DFT results

r²SCAN+U predicts that VF3 [No. 88] has a theoretical bandgap energy of 1.20 eV. r²SCAN+rVV10 and r²SCAN predicts that ZnInGaTeS3 [No. 1] (remark: signs depend on the cell's orientation) has a piezoelectric modulus d21 of 0.7 pC/N, a piezoelectric modulus d22 of 0.5 pC/N, a piezoelectric modulus d23 of -0.6 pC/N, a piezoelectric modulus d24 of -3.2 pC/N, a piezoelectric modulus d25 of -5.0 pC/N and a piezoelectric modulus d26 of 1.2 pC/N. HSE06 + SOC predicts that holes in TlAlF4 [C2/c] (remark: The holes are so heavy that they may hop rather than move in bands, which the calculation assumes) has a S (300 K, doping 1e+18 cm⁻³) of 801 uV/K, a S (300 K, doping 1e+19 cm⁻³) of 603 uV/K, a S (300 K, doping 1e+20 cm⁻³) of 405 uV/K and a S (300 K, doping 1e+21 cm⁻³) of 209 uV/K. r²SCAN+rVV10 gives the cubic Cu3NbSe4(100)/orthorhombic SrBi2Ta2O9(100) interface a shortest distance across the interface of 2.03 angstrom. HSEsol predicts that the Ga2Al3P5 (11-20) surface [No. 160] (thickness t = 3.9 Å) has a conduction band minimum below the vacuum level of 3.57 eV. BEEF-vdW gives CaFe4Sb12 skutterudite a net spin moment of 0.12 Bohr magnetons per atom. HSE06 hybrid DFT predicts that a germanium interstitial in K2GeAs2 [No. 72] has a (2+/+) defect level above the top of the valence band of 0.43 eV, a (2+/+) defect level below the bottom of the conduction band of 1.15 eV, a (+/0) defect level above the top of the valence band of 0.70 eV, a (+/0) defect level below the bottom of the conduction band of 0.87 eV, a (0/−) defect level above the top of the valence band of 1.20 eV and a (0/−) defect level below the bottom of the conduction band of 0.38 eV. r²SCAN+U predicts that La5V2O12 [No. 5] has an electron density-of-states effective mass of 8.1 m_e, a N_C (300 K) of 5.8e+20 per cm³, a separation between the lowest conduction band and the next one of the same spin of 0.01 eV, an energy of the opposite-spin conduction band minimum above the CBM of 0.07 eV, an effective mass of holes of 5.9 m_e and a m*_DOS,h of 5.0 m_e. r2SCAN meta-GGA gives EuTa6O16 [No. 38] a Eu-projected spin moment magnitude from a calculation with spin-orbit coupling of 6.60 Bohr magnetons and a net spin moment with SOC of 6.88 μB per formula unit. r²SCAN+rVV10 gives C10H7Br3N2O [No. 2] a closest C–H contact distance of 1.08 angstrom, a closest O–N contact distance of 1.26 angstrom, a closest C–N contact distance of 1.32 angstrom, a smallest carbon–carbon separation d_min of 1.37 angstrom and a closest C–Br contact distance of 1.90 angstrom. PET-OMat-S (machine-learned potential) gives Cu2Ag5 [No. 12] (lattice parameters set to Pt2Ag5 values) a softest optical mode frequency at q = 0 (negative if unstable) of 53.58 1/cm. HSE06 hybrid DFT predicts that Ta2IrCo3 [R-3m] (remark: doubtful: the cells may be in different spin or electronic states, so their differences needn't come from the stated change; without LO-TO splitting) has a top zone-centre optical mode of 386 1/cm. r2SCAN meta-GGA gives Ti2TcRu [No. 225] a reflectivity at 450 nm of 59 %, a reflectivity at 550 nm of 64 %, a reflectivity at 633 nm of 57 % and a reflectivity at 650 nm of 56 %. SOGGA predicts that a neutral selenium interstitial in Hf3TiSe8 [No. 166] (24-atom simulation cell, with respect to the elemental phases) (remark: doubtful: it includes the strain energy of another functional's geometry) has a formation energy E_f of 0.91 eV. r2SCAN meta-GGA gives La4Ag [No. 139] a formation enthalpy of -0.13 eV/atom. r²SCAN + SOC gives mobile electrons in Ba2Si5N8 [No. 31] a S (300 K, doping 1e+18 cm⁻³) of -589 uV/K, a S (300 K, doping 1e+19 cm⁻³) of -391 uV/K, a S (300 K, doping 1e+20 cm⁻³) of -196 uV/K and a S (300 K, doping 1e+21 cm⁻³) of -46 uV/K. DD-r²SCANH predicts that ZrSn2S3Se3 [No. 156] ((0001) plane strained biaxially by -0.5%) has a theoretical bandgap energy of 1.39 eV. DD-RSH-CAM gives gallium-site magnesium in CuAu-ordered GaAlN2 (remark: further charges may be stable) a (0/−) defect level above the top of the valence band of 1.04 eV and a (0/−) defect level below the bottom of the conduction band of 3.76 eV. r²SCAN with hybrid band edges gives Mg0.6Ti0.4O1.4 deposited on GaAs (remark: a learned potential made the glass; this method failed its lab check) an electron barrier height of 1.76 eV and a hole barrier height of 2.858 eV. r2SCAN meta-GGA gives Y2AlF9 [No. 164] an E above hull of 73 meV per atom, a cohesive energy E_c of 5.85 eV/atom and a theoretical density of 3.03 g/cm³. r2SCAN meta-GGA predicts that MgZrO3 [No. 161] (at T = 300 K) has a heat-carrier mean free path (median) of 50 nm, a median speed of heat-carrying phonons of 4.0 km s⁻¹ and a median phonon lifetime (heat-carrying modes) of 12 ps. r2SCAN meta-GGA gives Sc2PdGe [No. 11] an absolute value of eQV_zz/h at the germanium nucleus of 21.0 MHz and a highest NQR transition frequency for Ge of 3.46 MHz. HSE06 + SOC predicts that hole transport in Bi3SbO7 [No. 2] has a S (900 K, doping 1e+18 cm⁻³) of 776 uV/K, a S (900 K, doping 1e+19 cm⁻³) of 578 uV/K, a S (900 K, doping 1e+20 cm⁻³) of 379 uV/K and a S (900 K, doping 1e+21 cm⁻³) of 179 uV/K. HSEsol predicts that Zr2ScAl9 [No. 164] has a theoretical bandgap energy of 0.00 eV. r2SCAN meta-GGA gives FeRuPt [No. 107] (remark: not the ground state; doubtful) a net spin moment of 0.78 Bohr magnetons per atom. r2SCAN meta-GGA gives La3Cu2 [No. 139] a net spin moment of 0.13 Bohr magnetons per atom. r²SCAN+rVV10 with HSE06 band edges predicts that CuZn(110) bonded to Ti-terminated CaTiO3(010) (orthorhombic perovskite structure) has an electron barrier height of 0.43 eV. r²SCAN with HSE06 band edges predicts that Si on O's site in HfO2 [Pca21] (site 4a at 0.13 0.43 0.36) (remark: further charges may be stable) has a (4+/2+) defect level above the top of the valence band of 3.34 eV, a (4+/2+) defect level below the bottom of the conduction band of 2.74 eV, a (2+/+) defect level above the top of the valence band of 3.89 eV, a (2+/+) defect level below the bottom of the conduction band of 2.19 eV, a (+/0) defect level above the top of the valence band of 3.91 eV and a (+/0) defect level below the bottom of the conduction band of 2.17 eV. r2SCAN meta-GGA gives Fe4Pt6CoNi [P4/mmm] (at 2 GPa) a mean density of states in a window of roughly ±0.4 eV centred on E_F of 0.728 states/eV per atom, a spin polarization near E_F of -58.36 % and a maximum atom-resolved spin moment of 3.266 Bohr magnetons. r2SCAN meta-GGA gives Sr2ZnSnO5 [No. 36] a max. EO coefficient r_ij of 3.40 pm/V, a largest product of the cubed refractive index and the Pockels coefficient of 26.8 pm/V and a maximum electro-optic figure of merit n³r/ε (ε along the field) of 1.94 pm/V. r2SCAN meta-GGA gives DyRh3B2 [No. 191] a ⟨q_Bader⟩(Dy) of 1.65 e, a ⟨q_Bader⟩(Rh) of -0.49 e and a ⟨q_Bader⟩(B) of -0.10 e. r²SCAN+rVV10 with HSE06 band edges gives the cubic K(110)/TiO2(110) (P42/mnm) contact (remark: this method failed a lab check: a barrier's change between two metals on one substrate) an electron barrier height of 0.412 eV and a hole barrier height of 2.96 eV.